Calculated properties

Calculations on Cl8Pb2U [No. 12] with r²SCAN+rVV10 yield an E above hull of 55 meV/atom, a cohesive energy (E_coh) of 3.81 eV per atom and a D_calc of 4.77 g/cm³.